First-principles data

Calculations on FeIr<sub>3</sub> in Pmm2, no. 25 with r2SCAN yield a magnetisation of 0.00 T, a size of the spin polarisation at Fermi level of 0.0 % and a lead of parallel spins over the best other order of -80 meV per magnetic atom.